First-principles data

## Ga2AlP2As (No. 119)
LDA results
lowest Γ-point phonon frequency excluding acoustic modes (imaginary reported as negative): 81.48 cm⁻¹

## HfZr2TiN4 (I-4m2)
GGA-PBEsol results
lowest Γ-point phonon frequency excluding acoustic modes (imaginary reported as negative): 150.9 cm⁻¹
basal-plane ρ_e-ph at 300 K: 18.47 uOhm cm
phonon-induced electrical resistivity in the c direction at 300 K: 19.04 uOhm cm
electron-phonon coupling constant λ: 0.836
electronic MFP λ_e (T = 300 K): 3.911 nm

## CdI2-type HfSe2
PET-MAD-S 1.6+D3(BJ) (machine-learned potential) results
lowest Γ-point phonon frequency excluding acoustic modes (imaginary reported as negative): 111.5 cm⁻¹

## tetragonal ZrOS, -1.5% equibiaxial strain in (001)
GGA-PBE results
lowest Γ-point phonon frequency excluding acoustic modes (imaginary reported as negative): 164.4 cm⁻¹

## Rb2PtC2 (No. 164)
GGA-PBE results
lowest Γ-point phonon frequency excluding acoustic modes (imaginary reported as negative): 34.30 cm⁻¹

## In2PSb (P3m1)
PET-MAD-S 1.6 (machine-learned potential) results
lowest Γ-point phonon frequency excluding acoustic modes (imaginary reported as negative): 41.35 cm⁻¹

## Na2O (No. 224)
GGA-PBE results
lowest Γ-point phonon frequency excluding acoustic modes (imaginary reported as negative): 34.06 cm⁻¹

## beta-SbO2 (C2/c), -1.5% uniaxial strain along [100]
PET-OMAD-S+D3(BJ) (machine-learned potential) results
lowest Γ-point phonon frequency excluding acoustic modes (imaginary reported as negative): 84.55 cm⁻¹

## HfTiC (No. 160)
PET-MAD-S 1.6 (machine-learned potential) results
lowest Γ-point phonon frequency excluding acoustic modes (imaginary reported as negative): 183.4 cm⁻¹

## TiTaN2 (No. 187)
PET-OMat-S (machine-learned potential) results
lowest Γ-point phonon frequency excluding acoustic modes (imaginary reported as negative): 175.3 cm⁻¹

## TiZr2NbN4 (No. 187)
PET-MAD-S 1.6 (machine-learned potential) results
lowest Γ-point phonon frequency excluding acoustic modes (imaginary reported as negative): 117.5 cm⁻¹

## ZrWN (No. 129)
GGA-PBEsol results
lowest Γ-point phonon frequency excluding acoustic modes (imaginary reported as negative): 24.28 cm⁻¹